PBEsol gives tetragonal Cu4MnSe4 (I-42m, no. 121) (under 16 GPa) a lowest optical phonon at the zone centre (negative if imaginary) of 35.24 cm⁻¹.
HSE06 with spin–orbit coupling predicts that orthorhombic Rb2Au3Tl (Pmma, no. 51) has a undoped Seebeck coefficient (a, 300 K) of 10 μV/K, a undoped Seebeck coefficient (a, 600 K) of 25 μV/K, a undoped Seebeck coefficient (a, 900 K) of 32 μV/K, a undoped Seebeck coefficient (b, 300 K) of -18 μV/K, a undoped Seebeck coefficient (b, 600 K) of -36 μV/K and a undoped Seebeck coefficient (b, 900 K) of -54 μV/K.
PBEsol gives orthorhombic KNaMgSiS4 (I222, no. 23) a mean electron mass of 0.28 electron masses.
HSE06 predicts that the N–P complex (N_C–P_Si) in 4H-SiC has a transition level above valence band (+2/0) of 2.02 eV and a transition level below conduction band (+2/0) of 1.12 eV.
r²SCAN with HSE06 band edges gives F on S's site in LaInS3 (Pnma) (site 4c at 0.35 0.25 0.51, in the growth that favours it most) a formation energy with Fermi level in mid gap of 0.06 eV.
r²SCAN+rVV10 gives monoclinic Ag2HgGeTe2Se2 (C2, no. 5) a bulk modulus of 33 GPa.
PBEsol predicts that Cl substituting for O (site 4 of 4) in Ba2ZnSi2O7 (C2/c) (1 in 14) has a calculated widest gap near the Fermi level of 3.005 eV and a calculated gap between filled and empty levels of 0.000 eV.
r²SCAN predicts that monoclinic La2FeCoGe2C (Cm, no. 8) (remark: metallic, and in good metals electrons carry most of the heat) has a bulk over shear modulus of 1.75, a longitudinal sound speed of 4.61 km/s, a transverse sound speed of 2.63 km/s, a mean sound speed of 2.92 km/s, a Debye temperature of 327 K and a minimum lattice thermal conductivity of 0.78 W/(m K).
r²SCAN predicts that rhombohedral Rb2Sn(OH)6 (R-3, no. 148) has a mean Bader basin volume (Rb) of 24.2 Å³, a mean Bader basin volume (Sn) of 10.0 Å³, a mean Bader basin volume (O) of 16.5 Å³ and a mean Bader basin volume (H) of 2.2 Å³.
r²SCAN predicts that hexagonal TiMnP (P-62m, no. 189) has a mean Bader basin volume (Ti) of 9.6 Å³, a mean Bader basin volume (Mn) of 11.6 Å³ and a mean Bader basin volume (P) of 17.5 Å³.
r²SCAN+rVV10 predicts that BaSrNi (P21/m) has an electrons per atom (filled shells, Ba 5p) of 6.0, a band centre from the Fermi level (filled shells, Ba 5p) of -14.33 eV, an electrons per atom (filled shells, Ni 3d) of 9.1 and a band centre from the Fermi level (filled shells, Ni 3d) of -1.74 eV.
r²SCAN gives a Sn/InGaAs2 (110) stack an interface energy of 0.38 J/m².
r²SCAN with spin–orbit coupling predicts that holes in tetradymite-type Sb2Te2Se (R-3m, no. 166) (remark: The undoped crystal's own electrons and holes change the coefficient by 10 μV/K or more up to 10¹⁸ per cm³ at 300 K, up to 10¹⁹ at 600 K and up to 10²⁰ at 900 K, and the second set's often at heavier doping and lower temperature too. Those values hang on the gap, and on giving electrons and holes the same relaxation time. r2SCAN usually makes a gap too narrow. HSE06 gives these bands a gap of 0.03 eV) has a highest power factor over relaxation time (300 K) of 22 ×10¹⁰ W/(m K² s), a highest power factor over relaxation time (600 K) of 51 ×10¹⁰ W/(m K² s) and a highest power factor over relaxation time (900 K) of 81 ×10¹⁰ W/(m K² s).
r²SCAN gives monoclinic Na3Cr2ZrS6 (C2/m, no. 12) a states at the Fermi level of 0.38 per eV per atom.
HSE06 with spin–orbit coupling predicts that orthorhombic BaSrMgAs2 (Cmc21, no. 36) has a undoped Seebeck coefficient with scattering by density of states (900 K) of -641 μV/K.
PET-OMAD-S+D3(BJ) (machine-learned potential) gives a sheet of monoclinic In2Ga4Te5Se (Cm, no. 8) (1 monolayer) an energy of formation of -0.2 eV per atom.
r²SCAN gives TiFeCoGe (F-43m) a shear modulus of 108 GPa, a Young's modulus of 271 GPa, a Poisson ratio of 0.25, a density of 7.98 g/cm³, a hydrostatic bulk modulus of 183 GPa and a universal anisotropy index of 0.16.
r²SCAN with spin–orbit coupling predicts that holes in Bi2Ge3Te6 (R-3m) (remark: The undoped crystal's own electrons and holes change the coefficient by 10 μV/K or more up to 10¹⁸ per cm³ at 300 K, up to 10²⁰ at 600 K and up to 10²⁰ at 900 K, and the second set's often at heavier doping and lower temperature too. Those values hang on the gap, and on giving electrons and holes the same relaxation time. r2SCAN usually makes a gap too narrow. HSE06 gives these bands a gap of 0.19 eV) has a Seebeck coefficient at 300 K (doping 1e+18 per cm³) of 260 μV/K, a Seebeck coefficient at 300 K (doping 1e+19 per cm³) of 299 μV/K and a Seebeck coefficient at 300 K (doping 1e+20 per cm³) of 171 μV/K.
r²SCAN+rVV10 gives tetragonal BaMgBiF (P4/nmm, no. 129) (absolute temperature 600 K) a lattice thermal conductivity (a) of 2.0 W/(m K), a lattice thermal conductivity (b) of 2.0 W/(m K) and a lattice thermal conductivity (c) of 1.4 W/(m K).
r²SCAN gives SrAu11Ge (C2/m) a unscreened plasma energy of free electrons of 4.68 eV, a least unscreened plasma energy over polarisations of 4.34 eV, a plasmonic quality −ε1/ε2 at 633 nm of 0.82, a sunlight absorbed by an opaque piece of 31 %, a daylight through a 10 nm film of 34 % and a width of hyperbolic range of 0.00 eV.
r²SCAN predicts that substitutional Ti on the Sb site (Ti_Sb) (site 3 of 3) in trigonal SbTe (P-3m1, no. 164) (1/18 substitution) (remark: doubtful: it includes the strain energy of another functional's geometry) has a substitution energy of 0.8 eV.
HSE06 gives monoclinic K3Cu3W2S7 (P21, no. 4) a calculated least direct gap of 0.65 eV.
r²SCAN gives orthorhombic La3Pd4Al4 (Immm, no. 71) a plasma frequency of 3.50 eV, a rms Fermi velocity of 4.73 ×10⁵ m/s, a resistivity times mean free path of 20.0 ×10⁻¹⁶ Ω m², a lowest plasma frequency of 3.24 eV, a highest plasma frequency of 3.93 eV and a resistivity times mean free path along best axis of 16.4 ×10⁻¹⁶ Ω m².
r²SCAN gives orthorhombic Ni6Cu5Sn (Cmmm, no. 65) a nearest neighbours (Ni–Cu) of 2.44 Å and a nearest neighbours (Ni–Sn) of 2.56 Å.